Q: What does r²SCAN give for La5Lu3O12 [Pm]?
A: The hole eff. mass (directional harmonic avg.) is 2.459 m0 and the highest Gamma-point phonon wavenumber of the calculated cell is 573.9 1/cm.